In the laboratory, C6Li shows a Sommerfeld coefficient of 3.5 mJ/(mol K²).
According to lab measurements, Co has a Sommerfeld coefficient of 4.5 mJ/(mol K²).
According to lab measurements, Re (P63/mmc, hcp) has a Sommerfeld coefficient of 2.45 mJ/(mol K²).
According to lab measurements, URu2Si2 (I4/mmm, ThCr2Si2 type, paramagnetic state) has a Sommerfeld coefficient of 180 mJ/(mol K²).